Computed values

Calculations on Tl₂PtCl₆ (Fm3̄m) with r²SCAN+rVV10 yield a cell volume V of 911.2 Å³ and a number of formula units Z of 4.

Calculations on Sc₂PdAu₃ (P4mm) with DFT (PBEsol) yield a unit cell volume of 104.9 Å³, a number of formula units Z of 1 and a volume per atom of 17.48 Å³.